r2SCAN, against HSE06's band edges predicts that interstitial H in AlNbO3 in Cm has a defect donor level below the conduction band edge of 0.97 eV, an energy of the defect's acceptor level (E_VBM = 0) of 1.35 eV, an ionisation energy of the defect's deepest level with respect to the closer band edge of 0.97 eV and a formation energy of interstitial H⁺ with the Fermi level at the valence band maximum of 0.89 eV.

r2SCAN, against HSE06's band edges gives the point defect Ir_{Si} in 8H-carborundum a defect donor level below the conduction band edge of 0.99 eV and an ionisation energy of the defect's deepest level with respect to the closer band edge of 0.99 eV.

r2SCAN+rVV10, against HSE06's band edges predicts that the point defect Niᵢ in ordered CdSnSb₀.₅As₁.₅ in C2 has a defect donor level below the conduction band edge of 0.12 eV and an ionisation energy of the defect's deepest level with respect to the closer band edge of 0.06 eV.

r2SCAN, against HSE06's band edges gives the point defect Clᵢ in ordered In₀.₇₅Al₀.₂₅P in P4̄3m a defect donor level below the conduction band edge of 0.83 eV and an ionisation energy of the defect's deepest level with respect to the closer band edge of 0.83 eV.

r2SCAN, against HSE06's band edges gives the point defect Clᵢ in BeGeN₂ in Pna2₁ a defect donor level below the conduction band edge of 1.90 eV, an energy of the defect's acceptor level (E_VBM = 0) of 3.13 eV and an ionisation energy of the defect's deepest level with respect to the closer band edge of 1.90 eV.

r2SCAN, against HSE06's band edges gives the point defect Pᵢ in Sr₃Ga₃SbSi₂O₁₄ in P321 a defect donor level below the conduction band edge of 1.96 eV, an energy of the defect's acceptor level (E_VBM = 0) of 3.55 eV and an ionisation energy of the defect's deepest level with respect to the closer band edge of 2.24 eV.

r2SCAN+rVV10, against HSE06's band edges predicts that the point defect Hᵢ in PbThI₆ in P3̄1c has a defect donor level below the conduction band edge of 2.24 eV, an energy of the defect's acceptor level (E_VBM = 0) of 1.63 eV and an ionisation energy of the defect's deepest level with respect to the closer band edge of 1.63 eV.

r2SCAN, against HSE06's band edges gives the point defect Sn_{S} in Zn₃BeS₄ in R3m a defect donor level below the conduction band edge of 2.19 eV, an energy of the defect's acceptor level (E_VBM = 0) of 2.36 eV and an ionisation energy of the defect's deepest level with respect to the closer band edge of 1.64 eV.

r2SCAN, against HSE06's band edges gives interstitial O in Al7BN8 in Cm a defect donor level below the conduction band edge of 3.16 eV, an energy of the defect's acceptor level (E_VBM = 0) of 3.03 eV and an ionisation energy of the defect's deepest level with respect to the closer band edge of 2.05 eV.

r2SCAN, against HSE06's band edges predicts that the point defect Coᵢ in β-zinc diphosphide in P2₁/c has a defect donor level below the conduction band edge of 0.90 eV, an energy of the defect's acceptor level (E_VBM = 0) of 1.44 eV and an ionisation energy of the defect's deepest level with respect to the closer band edge of 0.55 eV.

r2SCAN, against HSE06's band edges predicts that In-site vanadium in In₆MoO₁₂ in R3̄ has a defect donor level below the conduction band edge of 0.82 eV and an ionisation energy of the defect's deepest level with respect to the closer band edge of 0.98 eV.

r2SCAN, against HSE06's band edges predicts that Fe on In's site in InAl3N4 in Cm has a defect donor level below the conduction band edge of 2.62 eV, an energy of the defect's acceptor level (E_VBM = 0) of 3.28 eV and an ionisation energy of the defect's deepest level with respect to the closer band edge of 0.89 eV.

r2SCAN, against HSE06's band edges gives the point defect Tl_{Pb} in Pb₄TiO₆ in Cc a defect donor level below the conduction band edge of 2.11 eV, an ionisation energy of the defect's deepest level with respect to the closer band edge of 1.20 eV, an energy of the defect's acceptor level (E_VBM = 0) of 1.20 eV, a classical carrier capture barrier ΔE_b of 0.39 eV and a peak position of the acceptor luminescence band of 1.26 eV.

a hydrogen-like model (on r2SCAN+rVV10's band mass) predicts that interstitial Cl in In4Te3 in Pnnm (remark: a hydrogen-like estimate) has a defect donor level below the conduction band edge of 0.00 eV and an ionisation energy of the defect's deepest level with respect to the closer band edge of 0.00 eV.

r2SCAN, against HSE06's band edges gives the point defect Fe_{Zr} in Zr₂TiO₆ in P4₂/mnm a defect donor level below the conduction band edge of 3.17 eV, an energy of the defect's acceptor level (E_VBM = 0) of 1.16 eV and an ionisation energy of the defect's deepest level with respect to the closer band edge of 1.30 eV.

r2SCAN, against HSE06's band edges predicts that La on Ti's site in Zn2Ti3O8 in P63mc has a defect donor level below the conduction band edge of 3.04 eV, an energy of the defect's acceptor level (E_VBM = 0) of 0.99 eV and an ionisation energy of the defect's deepest level with respect to the closer band edge of 0.99 eV.

r2SCAN, against HSE06's band edges predicts that the point defect Seᵢ in La₃Al₅O₁₂ garnet has a defect donor level below the conduction band edge of 2.80 eV, an energy of the defect's acceptor level (E_VBM = 0) of 3.89 eV and an ionisation energy of the defect's deepest level with respect to the closer band edge of 2.40 eV.

r2SCAN, against HSE06's band edges gives Ge-site vanadium in Cu₂GeO₃ in Cc a defect donor level below the conduction band edge of 0.60 eV and an ionisation energy of the defect's deepest level with respect to the closer band edge of 0.60 eV.

r2SCAN+rVV10, against HSE06's band edges gives interstitial H in NaMgB13C in Ima2 a defect donor level below the conduction band edge of 0.74 eV, an energy of the defect's acceptor level (E_VBM = 0) of 2.36 eV and an ionisation energy of the defect's deepest level with respect to the closer band edge of 0.74 eV.

r2SCAN+rVV10, against HSE06's band edges predicts that the point defect Ag_{C} in rhombohedral C60 polymer (carbon) in R3̄m has a defect donor level below the conduction band edge of 0.98 eV and an ionisation energy of the defect's deepest level with respect to the closer band edge of 0.34 eV.

r2SCAN+rVV10, against HSE06's band edges predicts that the point defect Sb_{Mo} in HfMo₂O₈ (hafnium molybdate) in P3̄1c has a defect donor level below the conduction band edge of 3.34 eV, an energy of the defect's acceptor level (E_VBM = 0) of 1.60 eV and an ionisation energy of the defect's deepest level with respect to the closer band edge of 1.60 eV.

a hydrogen-like model (on r2SCAN's band mass) gives the point defect Coᵢ in PbS₂ (lead disulfide) in I4/mcm (remark: a hydrogen-like estimate) a defect donor level below the conduction band edge of 0.00 eV and an ionisation energy of the defect's deepest level with respect to the closer band edge of 0.00 eV.